Within r2SCAN, LaAgAl3 (I-4m2) is found to have a volume of 21.1 Å³/atom.